Na3Ba2SrTi3Ta3O18 (P3m1) by r²SCAN+rVV10 -> cell volume V (30 atoms) 369.3 Å³, volume per atom 12.31 Å³